monoclinic K$_3$SbO$_4$ (P2/c) by r²SCANh -> cell volume V (16 atoms) 257.1 Å³, volume per atom 16.07 Å³
monoclinic La$_2$YIn$_3$Te$_6$ (C2/m) by DFT-PBEsol -> cell volume V (Z = 2) 818.3 Å³
trigonal NiCuSn$_2$ (P3m1) by DFT-PBE -> cell volume V (Z = 3) 219.9 Å³
trigonal calcium selenate (P3$_1$21) by DFT-r2SCAN -> cell volume V (18 atoms) 246.2 Å³
TlKCl2 (R-3m) by DFT-r2SCAN -> cell volume V (hexagonal axes, 12 atoms) 386.3 Å³, volume per atom 32.19 Å³
orthorhombic Cs$_4$Mn$_5$Fe$_3$As$_8$ (C222) by DFT-r2SCAN -> cell volume V 1030 Å³, number of atoms in the cell 40
monoclinic AlTa$_2$Nb$_4$ (C2/m) by DFT-PBEsol -> cell volume V 242.4 Å³, number of atoms in the cell 14
ZnSiF6 (Fm-3m) by DFT-HSE06 -> cell volume V (32 atoms) 412.5 Å³
orthorhombic PbCuF$_7$ (Imma) by DFT-PBE -> cell volume V 621.4 Å³, number of formula units Z 4
trigonal ordered InP$_{0.5}$Sb$_{0.5}$ (P3m1) by DFT-r2SCAN -> cell volume V (12 atoms) 363.9 Å³, volume per atom 30.33 Å³
tetragonal WNi$_3$Zn$_2$ (P4/mmm) by DFT-r2SCAN -> cell volume V (6 atoms) 72.41 Å³
monoclinic Pb$_2$SnZnS$_4$ (Pm) by DFT-PBEsol -> cell volume V (8 atoms) 215.3 Å³, volume per atom 26.91 Å³
Sb2Se2S (R-3m) by rev-vdW-DF2 -> cell volume V (hexagonal axes) 392.6 Å³, number of atoms in the cell 15
CrMoN2 (Cm) by DFT-PBEsol -> cell volume V 285.3 Å³, number of atoms in the cell 32
GaNbO4 (P2/c) by optPBE-vdW -> cell volume V 132.0 Å³, number of atoms in the cell 12
PrRu4P12 (Im-3) by r²SCAN+D4 -> cell volume V 522.6 Å³, number of atoms in the cell 34